Task: estimate the r2SCAN+U result for NaFe(SO4)2 in C2/m.
Answer: mean onsite force constant of the sodium atoms 34 N/m, mean onsite force constant of the iron atoms 251 N/m, mean onsite force constant of the sulfur atoms 1217 N/m and mean onsite force constant of the oxygen atoms 368 N/m

Q: What does r2SCAN+U give for spinel magnesium chromite?
A: The mean onsite force constant of the magnesium atoms is 201 N/m, the mean onsite force constant of the chromium atoms is 380 N/m and the mean onsite force constant of the oxygen atoms is 244 N/m.

Q: What does r2SCAN+rVV10 give for BiLuCl$_6$ in C2?
A: The mean onsite force constant of the lutetium atoms is 166 N/m, the mean onsite force constant of the bismuth atoms is 143 N/m and the mean onsite force constant of the chlorine atoms is 68 N/m.

Q: What does r2SCAN give for CrNaSe$_2$ in R$\bar{3}$m?
A: The mean onsite force constant of the sodium atoms is 33 N/m, the mean onsite force constant of the chromium atoms is 156 N/m and the mean onsite force constant of the selenium atoms is 111 N/m.

Q: What does r2SCAN+rVV10 give for CeSe2S in P2_1/m?
A: The mean onsite force constant of the cerium atoms is 161 N/m, the mean onsite force constant of the selenium atoms is 110 N/m and the mean onsite force constant of the sulfur atoms is 94 N/m.

Task: estimate the r2SCAN+U result for Ni$_4$SrO$_8$ in R$\bar{3}$m.
Answer: mean onsite force constant of the strontium atoms 100 N/m, mean onsite force constant of the nickel atoms 493 N/m and mean onsite force constant of the oxygen atoms 244 N/m

Q: What does r2SCAN give for TiYGe in I4/mmm?
A: The mean onsite force constant of the yttrium atoms is 112 N/m, the mean onsite force constant of the titanium atoms is 111 N/m and the mean onsite force constant of the germanium atoms is 118 N/m.

Q: What does r2SCAN+U give for CrAlBi$_2$O$_6$ in R3?
A: The mean onsite force constant of the bismuth atoms is 178 N/m, the mean onsite force constant of the aluminum atoms is 265 N/m, the mean onsite force constant of the chromium atoms is 359 N/m and the mean onsite force constant of the oxygen atoms is 185 N/m.

Q: What does r2SCAN+rVV10 give for GaAgGeSe$_4$ in I$\bar{4}$?
A: The mean onsite force constant of the silver atoms is 54 N/m, the mean onsite force constant of the gallium atoms is 149 N/m, the mean onsite force constant of the germanium atoms is 211 N/m and the mean onsite force constant of the selenium atoms is 130 N/m.

Task: estimate the r2SCAN result for BaNb2O6 in Pbam.
Answer: mean onsite force constant of the barium atoms 91 N/m, mean onsite force constant of the niobium atoms 483 N/m and mean onsite force constant of the oxygen atoms 204 N/m

Task: estimate the r2SCAN result for Al$_8$Cr$_4$La in I4/mmm.
Answer: mean onsite force constant of the lanthanum atoms 129 N/m, mean onsite force constant of the chromium atoms 141 N/m and mean onsite force constant of the aluminum atoms 108 N/m

Task: estimate the r2SCAN result for SrS2O7 in P-1.
Answer: mean onsite force constant of the strontium atoms 118 N/m, mean onsite force constant of the sulfur atoms 1273 N/m and mean onsite force constant of the oxygen atoms 389 N/m

Q: What does r2SCAN give for cadmium germanium nitride in I$\bar{4}$2d?
A: The mean onsite force constant of the cadmium atoms is 138 N/m, the mean onsite force constant of the germanium atoms is 423 N/m and the mean onsite force constant of the nitrogen atoms is 286 N/m.

Task: estimate the r2SCAN result for KZr2(AsO4)3 in R-3c.
Answer: mean onsite force constant of the potassium atoms 33 N/m, mean onsite force constant of the zirconium atoms 373 N/m, mean onsite force constant of the arsenic atoms 818 N/m and mean onsite force constant of the oxygen atoms 276 N/m

Task: estimate the r2SCAN result for CeSrN$_2$ in R$\bar{3}$m.
Answer: mean onsite force constant of the strontium atoms 104 N/m, mean onsite force constant of the cerium atoms 219 N/m and mean onsite force constant of the nitrogen atoms 90 N/m

Task: estimate the r2SCAN+rVV10 result for MgHgTe2 in P-4m2.
Answer: mean onsite force constant of the magnesium atoms 80 N/m, mean onsite force constant of the mercury atoms 62 N/m and mean onsite force constant of the tellurium atoms 99 N/m

Task: estimate the r2SCAN+U result for MnGe$_2$O$_6$ in P4$_2$/mnm.
Answer: mean onsite force constant of the manganese atoms 486 N/m, mean onsite force constant of the germanium atoms 407 N/m and mean onsite force constant of the oxygen atoms 290 N/m

Task: estimate the r2SCAN result for MgS2 in Pa-3.
Answer: mean onsite force constant of the magnesium atoms 90 N/m and mean onsite force constant of the sulfur atoms 153 N/m

Q: What does r2SCAN+rVV10 give for NiN2Se2 in C2/m?
A: The mean onsite force constant of the nickel atoms is 238 N/m, the mean onsite force constant of the nitrogen atoms is 795 N/m and the mean onsite force constant of the selenium atoms is 131 N/m.

Task: estimate the r2SCAN+rVV10 result for ZrSeS$_2$ in P2$_1$/m.
Answer: mean onsite force constant of the zirconium atoms 229 N/m, mean onsite force constant of the selenium atoms 139 N/m and mean onsite force constant of the sulfur atoms 152 N/m

Task: estimate the r2SCAN result for SnMgBa in Pnma.
Answer: mean onsite force constant of the barium atoms 53 N/m, mean onsite force constant of the magnesium atoms 51 N/m and mean onsite force constant of the tin atoms 67 N/m

Q: What does r2SCAN give for PtCoCuS$_4$ in Imma?
A: The mean onsite force constant of the copper atoms is 74 N/m, the mean onsite force constant of the cobalt atoms is 252 N/m, the mean onsite force constant of the platinum atoms is 361 N/m and the mean onsite force constant of the sulfur atoms is 195 N/m.

Task: estimate the r2SCAN result for Sc$_2$Ba$_3$O$_5$Se in P4/mmm.
Answer: mean onsite force constant of the barium atoms 99 N/m, mean onsite force constant of the scandium atoms 269 N/m, mean onsite force constant of the oxygen atoms 142 N/m and mean onsite force constant of the selenium atoms 56 N/m

Task: estimate the r2SCAN result for tetragonal potassium azide.
Answer: mean onsite force constant of the potassium atoms 36 N/m and mean onsite force constant of the nitrogen atoms 680 N/m

Task: estimate the r2SCAN+rVV10 result for Cd$_2$ZrF$_8$·6H$_2$O in C2/c.
Answer: mean onsite force constant of the cadmium atoms 163 N/m, mean onsite force constant of the zirconium atoms 446 N/m, mean onsite force constant of the oxygen atoms 563 N/m, mean onsite force constant of the hydrogen atoms 255 N/m and mean onsite force constant of the fluorine atoms 108 N/m

Task: estimate the r2SCAN+rVV10 result for HgYCsSe$_3$ in Cmcm.
Answer: mean onsite force constant of the cesium atoms 27 N/m, mean onsite force constant of the yttrium atoms 99 N/m, mean onsite force constant of the mercury atoms 87 N/m and mean onsite force constant of the selenium atoms 91 N/m

Task: estimate the r2SCAN result for In$_2$Ag$_2$SiS$_6$ in Cc.
Answer: mean onsite force constant of the silver atoms 37 N/m, mean onsite force constant of the indium atoms 150 N/m, mean onsite force constant of the silicon atoms 316 N/m and mean onsite force constant of the sulfur atoms 143 N/m

Task: estimate the r2SCAN result for Pd$_2$La$_2$AsPO$_2$ in P4mm.
Answer: mean onsite force constant of the lanthanum atoms 156 N/m, mean onsite force constant of the palladium atoms 100 N/m, mean onsite force constant of the arsenic atoms 116 N/m, mean onsite force constant of the phosphorus atoms 119 N/m and mean onsite force constant of the oxygen atoms 119 N/m

Q: What does r2SCAN+rVV10 give for aluminum selenide in P3m1?
A: The mean onsite force constant of the aluminum atoms is 146 N/m and the mean onsite force constant of the selenium atoms is 134 N/m.

Task: estimate the r2SCAN result for Sm$_3$WO$_9$B in P6$_3$.
Answer: mean onsite force constant of the samarium atoms 217 N/m, mean onsite force constant of the tungsten atoms 680 N/m, mean onsite force constant of the boron atoms 642 N/m and mean onsite force constant of the oxygen atoms 254 N/m

Q: What does r2SCAN+U give for FeSiP$_3$O$_{11}$ in R$\bar{3}$c?
A: The mean onsite force constant of the iron atoms is 255 N/m, the mean onsite force constant of the silicon atoms is 800 N/m, the mean onsite force constant of the phosphorus atoms is 1021 N/m and the mean onsite force constant of the oxygen atoms is 401 N/m.

Q: What does r2SCAN give for lithium cadmium borate in P$\bar{1}$?
A: The mean onsite force constant of the lithium atoms is 88 N/m, the mean onsite force constant of the cadmium atoms is 150 N/m, the mean onsite force constant of the boron atoms is 603 N/m and the mean onsite force constant of the oxygen atoms is 309 N/m.